* Nb8O3(PO4)(P2O7)7 in P1: r2SCAN bulk elastic modulus 47 GPa
* monoclinic Ti47WIn16 in No. 8: r2SCAN bulk elastic modulus 104 GPa
* monoclinic Sr3B2S6 in No. 15: r2SCAN bulk elastic modulus 39 GPa
* orthorhombic BaSrAgGe3 in No. 69: r2SCAN bulk elastic modulus 52 GPa